DFT (r2SCAN) predicts that Sr2Pd4InGe3 (P-4m2) has a convex hull distance ΔE_hull of 24 meV per atom, a cohesive energy E_c of 4.11 eV per atom, a D(E_F) of 0.51 per eV per atom, an unrenormalised electronic heat capacity coefficient of 12.0 mJ/(mol K²) and a calculated density of 7.55 g/cm³. DFT (r2SCAN) predicts that tetragonal Ta3Nb4W (No. 123) has a convex hull distance ΔE_hull of 32 meV per atom, a cohesive energy E_c of 7.20 eV per atom, a D(E_F) of 1.16 per eV per atom, an unrenormalised electronic heat capacity coefficient of 21.92 mJ/(mol K²), a calculated density of 12.89 g/cm³ and a SOC-corrected formation energy of 0.002 eV per atom. DFT (r2SCAN) gives tetragonal Ca5AgAu4 (No. 123) a convex hull distance ΔE_hull of 36 meV per atom, a cohesive energy E_c of 3.41 eV per atom, a D(E_F) of 0.70 per eV per atom, an unrenormalised electronic heat capacity coefficient of 16.4 mJ/(mol K²), a calculated density of 7.66 g/cm³ and a SOC-corrected formation energy of -0.716 eV per atom. DFT (r2SCAN) gives Sc4MgZr (C2/m) a convex hull distance ΔE_hull of 79 meV per atom, a cohesive energy E_c of 3.86 eV per atom, a D(E_F) of 1.04 per eV per atom, an unrenormalised electronic heat capacity coefficient of 14.70 mJ/(mol K²) and a calculated density of 3.37 g/cm³. DFT (r2SCAN) predicts that V6Fe5Ni (Immm) has a convex hull distance ΔE_hull of 85 meV per atom, a cohesive energy E_c of 4.72 eV per atom, a D(E_F) of 0.93 per eV per atom, an unrenormalised electronic heat capacity coefficient of 26.4 mJ/(mol K²) and a calculated density of 7.06 g/cm³. DFT (r2SCAN) gives tetragonal Pt9Ga2Sn (No. 123) a convex hull distance ΔE_hull of 8 meV per atom, a cohesive energy E_c of 5.45 eV per atom, a D(E_F) of 0.51 per eV per atom, an unrenormalised electronic heat capacity coefficient of 14.4 mJ/(mol K²), a calculated density of 18.12 g/cm³ and a SOC-corrected formation energy of -0.411 eV per atom. DFT (r2SCAN) predicts that orthorhombic ScFe10Si2 (No. 71) has a convex hull distance ΔE_hull of 31 meV per atom, a cohesive energy E_c of 4.81 eV per atom, a D(E_F) of 0.54 per eV per atom, an unrenormalised electronic heat capacity coefficient of 16.6 mJ/(mol K²) and a calculated density of 6.74 g/cm³. DFT (r2SCAN) gives orthorhombic La3CuAu3 (No. 44) a convex hull distance ΔE_hull of 32 meV per atom, a cohesive energy E_c of 4.45 eV per atom, a D(E_F) of 0.81 per eV per atom, an unrenormalised electronic heat capacity coefficient of 13.37 mJ/(mol K²), a calculated density of 9.84 g/cm³ and a SOC-corrected formation energy of -0.766 eV per atom. r2SCAN+rVV10 gives hexagonal Y6FeSb2 (No. 189) a convex hull distance ΔE_hull of 27 meV per atom, a cohesive energy E_c of 4.70 eV per atom, a D(E_F) of 0.63 per eV per atom, an unrenormalised electronic heat capacity coefficient of 13.50 mJ/(mol K²), a calculated density of 5.65 g/cm³ and a SOC-corrected formation energy of -0.641 eV per atom. DFT (r2SCAN) gives LaPd4Ga (Cmmm) a convex hull distance ΔE_hull of 0.0 meV per atom, a cohesive energy E_c of 4.70 eV per atom, a D(E_F) of 0.28 per eV per atom, an unrenormalised electronic heat capacity coefficient of 4.02 mJ/(mol K²) and a calculated density of 9.67 g/cm³. DFT (r2SCAN) predicts that La3Zn4Ge2 (C2/m) has a convex hull distance ΔE_hull of 15 meV per atom, a cohesive energy E_c of 3.48 eV per atom, a D(E_F) of 0.41 per eV per atom, an unrenormalised electronic heat capacity coefficient of 8.73 mJ/(mol K²) and a calculated density of 6.54 g/cm³. DFT (r2SCAN) predicts that cubic Co4GaSe8 (No. 216) has a convex hull distance ΔE_hull of 28 meV per atom, a cohesive energy E_c of 3.61 eV per atom, a D(E_F) of 0.72 per eV per atom, an unrenormalised electronic heat capacity coefficient of 22.1 mJ/(mol K²) and a calculated density of 6.13 g/cm³. DFT (r2SCAN) gives Zn4GaSn (F-43m) a convex hull distance ΔE_hull of 169 meV per atom, a cohesive energy E_c of 1.83 eV per atom, a D(E_F) of 0.33 per eV per atom, an unrenormalised electronic heat capacity coefficient of 4.68 mJ/(mol K²), a calculated density of 7.15 g/cm³ and a SOC-corrected formation energy of 0.171 eV per atom. DFT (r2SCAN) predicts that tetragonal Ca2Zn4InAl3 (No. 115) has a convex hull distance ΔE_hull of 63 meV per atom, a cohesive energy E_c of 2.61 eV per atom, a D(E_F) of 0.34 per eV per atom, an unrenormalised electronic heat capacity coefficient of 7.9 mJ/(mol K²) and a calculated density of 4.45 g/cm³. DFT (r2SCAN) predicts that orthorhombic PdCu2Au2 (No. 36) has a convex hull distance ΔE_hull of 64 meV per atom, a cohesive energy E_c of 3.80 eV per atom, a D(E_F) of 0.32 per eV per atom, an unrenormalised electronic heat capacity coefficient of 3.80 mJ/(mol K²), a calculated density of 14.03 g/cm³ and a SOC-corrected formation energy of -0.060 eV per atom. DFT (r2SCAN) gives Y4N3F (Cmmm) a convex hull distance ΔE_hull of 94 meV per atom, a cohesive energy E_c of 6.09 eV per atom, a D(E_F) of 0.28 per eV per atom, an unrenormalised electronic heat capacity coefficient of 5.28 mJ/(mol K²) and a calculated density of 5.89 g/cm³. DFT (r2SCAN) predicts that orthorhombic TiPt3Al2 (No. 47) has a convex hull distance ΔE_hull of 51 meV per atom, a cohesive energy E_c of 5.84 eV per atom, a D(E_F) of 0.41 per eV per atom, an unrenormalised electronic heat capacity coefficient of 5.76 mJ/(mol K²), a calculated density of 12.84 g/cm³ and a SOC-corrected formation energy of -0.998 eV per atom. DFT (r2SCAN) predicts that orthorhombic Ba8Ag2In3 (No. 65) has a convex hull distance ΔE_hull of 77 meV per atom, a cohesive energy E_c of 2.56 eV per atom, a D(E_F) of 0.90 per eV per atom, an unrenormalised electronic heat capacity coefficient of 27.4 mJ/(mol K²) and a calculated density of 4.73 g/cm³. DFT (r2SCAN) predicts that La2NiPt3Ga4 (P-4m2) has a convex hull distance ΔE_hull of 12 meV per atom, a cohesive energy E_c of 5.05 eV per atom, a D(E_F) of 0.69 per eV per atom, an unrenormalised electronic heat capacity coefficient of 16.2 mJ/(mol K²), a calculated density of 10.43 g/cm³ and a SOC-corrected formation energy of -0.948 eV per atom. r2SCAN+U gives trigonal BiCrOsO6 (No. 163) a convex hull distance ΔE_hull of 24 meV per atom, a D(E_F) of 0.29 per eV per atom, an unrenormalised electronic heat capacity coefficient of 6.21 mJ/(mol K²), a calculated density of 8.11 g/cm³ and a SOC-corrected formation energy of -1.531 eV per atom. DFT (r2SCAN) gives orthorhombic Nb3Co5 (No. 65) a convex hull distance ΔE_hull of 65 meV per atom, a cohesive energy E_c of 5.40 eV per atom, a D(E_F) of 0.52 per eV per atom, an unrenormalised electronic heat capacity coefficient of 9.68 mJ/(mol K²) and a calculated density of 8.79 g/cm³. DFT (r2SCAN) predicts that tetragonal CaZr4Zn5 (No. 123) has a convex hull distance ΔE_hull of 23 meV per atom, a cohesive energy E_c of 3.51 eV per atom, a D(E_F) of 0.26 per eV per atom, an unrenormalised electronic heat capacity coefficient of 6.1 mJ/(mol K²) and a calculated density of 6.30 g/cm³. DFT (r2SCAN) gives TaTc (Pm-3m) a convex hull distance ΔE_hull of 0.0 meV per atom, a cohesive energy E_c of 7.69 eV per atom, a D(E_F) of 0.21 per eV per atom, an unrenormalised electronic heat capacity coefficient of 1.00 mJ/(mol K²), a calculated density of 14.52 g/cm³ and a SOC-corrected formation energy of -0.590 eV per atom. DFT (r2SCAN) predicts that Cu2HfSn (P63/mmc) has a convex hull distance ΔE_hull of 0.0 meV per atom, a cohesive energy E_c of 4.57 eV per atom, a D(E_F) of 0.20 per eV per atom, an unrenormalised electronic heat capacity coefficient of 1.88 mJ/(mol K²), a calculated density of 10.63 g/cm³ and a SOC-corrected formation energy of -0.219 eV per atom. DFT (r2SCAN) gives orthorhombic Y3Mg2Pd2CuAl (No. 38) a convex hull distance ΔE_hull of 5 meV per atom, a cohesive energy E_c of 4.11 eV per atom, a D(E_F) of 0.66 per eV per atom, an unrenormalised electronic heat capacity coefficient of 14.04 mJ/(mol K²) and a calculated density of 5.47 g/cm³. DFT (r2SCAN) predicts that cubic TiNiRhCu (No. 216) has a convex hull distance ΔE_hull of 88 meV per atom, a cohesive energy E_c of 5.10 eV per atom, a D(E_F) of 0.38 per eV per atom, an unrenormalised electronic heat capacity coefficient of 3.60 mJ/(mol K²) and a calculated density of 8.88 g/cm³. DFT (r2SCAN) predicts that monoclinic LaAu4In5 (No. 12) has a convex hull distance ΔE_hull of 75 meV per atom, a cohesive energy E_c of 3.40 eV per atom, a D(E_F) of 0.44 per eV per atom, an unrenormalised electronic heat capacity coefficient of 10.4 mJ/(mol K²), a calculated density of 10.06 g/cm³ and a SOC-corrected formation energy of -0.446 eV per atom. DFT (r2SCAN) predicts that orthorhombic TiTa5W6 (No. 71) has a convex hull distance ΔE_hull of 42 meV per atom, a cohesive energy E_c of 7.75 eV per atom, a D(E_F) of 0.89 per eV per atom, an unrenormalised electronic heat capacity coefficient of 25.2 mJ/(mol K²), a calculated density of 17.07 g/cm³ and a SOC-corrected formation energy of -0.054 eV per atom. DFT (r2SCAN) predicts that orthorhombic Lu3Ru2Ge3 (No. 63) has a convex hull distance ΔE_hull of 0.0 meV per atom, a cohesive energy E_c of 5.48 eV per atom, a D(E_F) of 0.33 per eV per atom, an unrenormalised electronic heat capacity coefficient of 6.16 mJ/(mol K²) and a calculated density of 10.35 g/cm³. DFT (r2SCAN) predicts that tetragonal LaAlSi (No. 109) has a convex hull distance ΔE_hull of 0.0 meV per atom, a cohesive energy E_c of 4.81 eV per atom, a D(E_F) of 0.11 per eV per atom, an unrenormalised electronic heat capacity coefficient of 0.78 mJ/(mol K²) and a calculated density of 4.67 g/cm³. DFT (r2SCAN) predicts that orthorhombic MgRhCuZn (No. 47) has a convex hull distance ΔE_hull of 4 meV per atom, a cohesive energy E_c of 3.48 eV per atom, a D(E_F) of 0.25 per eV per atom, an unrenormalised electronic heat capacity coefficient of 2.32 mJ/(mol K²) and a calculated density of 7.77 g/cm³. r2SCAN+rVV10 predicts that Sb3TeSe6 (P21/m) has a convex hull distance ΔE_hull of 80 meV per atom, a cohesive energy E_c of 2.85 eV per atom, a D(E_F) of 0.09 per eV per atom, an unrenormalised electronic heat capacity coefficient of 2.0 mJ/(mol K²), a calculated density of 5.45 g/cm³ and a SOC-corrected formation energy of -0.134 eV per atom.